We ran Boltzmann equation in r2SCAN+rVV10 on YIn11N12 (space group Cm) (temperature: 300, grain: 20) and found that its mean lattice thermal conductivity at 300 K by the Boltzmann equation in r2SCAN is 59.40 W/(m K), its lattice thermal conductivity in its worst direction at 300 K by the Boltzmann equation in r2SCAN is 55.92 W/(m K), its ratio of the best direction's lattice thermal conductivity to the worst's at 300 K by the Boltzmann equation in r2SCAN is 1.13, its mean width of the phonons, as a share of their frequency, at 300 K by the Boltzmann equation in r2SCAN is 0.25 % and its mean lattice thermal conductivity in r2SCAN with dispersion forces at 300 K in grains of 20 nm is 9.05 W/(m K).

We ran Boltzmann equation in r2SCAN on MgBe3O4 (space group P-43m) (temperature: 300, grain: 20) and found that its mean lattice thermal conductivity at 300 K by the Boltzmann equation in r2SCAN is 48.37 W/(m K), its lattice thermal conductivity in its worst direction at 300 K by the Boltzmann equation in r2SCAN is 48.37 W/(m K), its ratio of the best direction's lattice thermal conductivity to the worst's at 300 K by the Boltzmann equation in r2SCAN is 1.00, its mean width of the phonons, as a share of their frequency, at 300 K by the Boltzmann equation in r2SCAN is 0.69 %, its share of the lattice thermal conductivity that is tunnelling between modes at 300 K by the Boltzmann equation in r2SCAN is 1.05 % and its mean lattice thermal conductivity in r2SCAN at 300 K in grains of 20 nm is 15.2 W/(m K).

When TaNbSiTe4 (space group P21/c) (temperature: 300) is calculated with Boltzmann equation in r2SCAN+rVV10 (remark: without scattering by electrons), the mean lattice thermal conductivity at 300 K by the Boltzmann equation in r2SCAN is 10.67 W/(m K) and the lattice thermal conductivity in its worst direction at 300 K by the Boltzmann equation in r2SCAN is 1.10 W/(m K).

When CsHgAlTe3 (space group P21/c) (temperature: 300) is calculated with Boltzmann equation in r2SCAN, the mean lattice thermal conductivity at 300 K by the Boltzmann equation in r2SCAN is 0.22 W/(m K), the lattice thermal conductivity in its worst direction at 300 K by the Boltzmann equation in r2SCAN is 0.14 W/(m K), the ratio of the best direction's lattice thermal conductivity to the worst's at 300 K by the Boltzmann equation in r2SCAN is 2.51, the mean width of the phonons, as a share of their frequency, in r2SCAN at 300 K is 4.6 % and the share of the lattice thermal conductivity that is tunnelling between modes in r2SCAN at 300 K is 32 %.

We ran Boltzmann equation in r2SCAN on CuMgHg2GaTe5 (space group C2) (temperature: 300) and found that its mean lattice thermal conductivity at 300 K by the Boltzmann equation in r2SCAN is 0.66 W/(m K), its lattice thermal conductivity in its worst direction at 300 K by the Boltzmann equation in r2SCAN is 0.34 W/(m K), its ratio of the best direction's lattice thermal conductivity to the worst's at 300 K by the Boltzmann equation in r2SCAN is 2.53, its mean width of the phonons, as a share of their frequency, at 300 K by the Boltzmann equation in r2SCAN is 4.77 % and its share of the lattice thermal conductivity that is tunnelling between modes at 300 K by the Boltzmann equation in r2SCAN is 17.58 %.

When ZnInAsSe (space group Pmn21) (temperature: 300) is calculated with Boltzmann equation in r2SCAN+rVV10, the mean lattice thermal conductivity at 300 K by the Boltzmann equation in r2SCAN is 10.13 W/(m K), the lattice thermal conductivity in its worst direction at 300 K by the Boltzmann equation in r2SCAN is 9.57 W/(m K), the ratio of the best direction's lattice thermal conductivity to the worst's at 300 K by the Boltzmann equation in r2SCAN is 1.09, the mean width of the phonons, as a share of their frequency, at 300 K by the Boltzmann equation in r2SCAN is 1.24 % and the share of the lattice thermal conductivity that is tunnelling between modes at 300 K by the Boltzmann equation in r2SCAN is 1.32 %.

We ran Boltzmann equation in r2SCAN+D4 on TmOCl (space group R-3m) (temperature: 300) and found that its mean lattice thermal conductivity at 300 K by the Boltzmann equation in r2SCAN is 13.08 W/(m K), its mean width of the phonons, as a share of their frequency, in r2SCAN with dispersion forces at 300 K is 1.0 % and its share of the lattice thermal conductivity that is tunnelling between modes at 300 K by the Boltzmann equation in r2SCAN is 1.00 %.

When Be2GeO4 (space group R-3) (temperature: 300) is calculated with Boltzmann equation in r2SCAN, the mean lattice thermal conductivity at 300 K by the Boltzmann equation in r2SCAN is 32.88 W/(m K), the lattice thermal conductivity in its worst direction at 300 K by the Boltzmann equation in r2SCAN is 27.79 W/(m K), the ratio of the best direction's lattice thermal conductivity to the worst's at 300 K by the Boltzmann equation in r2SCAN is 1.55, the mean width of the phonons, as a share of their frequency, at 300 K by the Boltzmann equation in r2SCAN is 0.41 % and the share of the lattice thermal conductivity that is tunnelling between modes at 300 K by the Boltzmann equation in r2SCAN is 1.59 %.

When MoP2S2 (space group P3m1) (temperature: 300) is calculated with Boltzmann equation in r2SCAN+rVV10, the mean lattice thermal conductivity at 300 K by the Boltzmann equation in r2SCAN is 58.19 W/(m K), the lattice thermal conductivity in r2SCAN with dispersion forces at 300 K in the worst direction is 0.72 W/(m K), the ratio of the best direction's lattice thermal conductivity to the worst's at 300 K by the Boltzmann equation in r2SCAN is 120.18, the mean width of the phonons, as a share of their frequency, in r2SCAN with dispersion forces at 300 K is 0.3 % and the share of the lattice thermal conductivity that is tunnelling between modes at 300 K by the Boltzmann equation in r2SCAN is 0.00 %.

We ran Boltzmann equation in r2SCAN+rVV10 on Sr3SnI2 (space group C2/m) (temperature: 300) and found that its mean lattice thermal conductivity at 300 K by the Boltzmann equation in r2SCAN is 0.55 W/(m K), its lattice thermal conductivity in its worst direction at 300 K by the Boltzmann equation in r2SCAN is 0.51 W/(m K), its ratio of the best direction's lattice thermal conductivity to the worst's at 300 K by the Boltzmann equation in r2SCAN is 1.22, its mean width of the phonons, as a share of their frequency, at 300 K by the Boltzmann equation in r2SCAN is 4.16 % and its share of the lattice thermal conductivity that is tunnelling between modes at 300 K by the Boltzmann equation in r2SCAN is 20.77 %.